At the HSE06 level, calcium indium phosphide (Ca3InP) (No. 12) shows a calculated electronic band gap E_g with SOC included of 0.00 eV.
According to r²SCAN, the La-Mg-Ru-Pt compound La2Mg4RuPt (No. 38) has a calculated electronic band gap E_g with SOC included of 0.00 eV.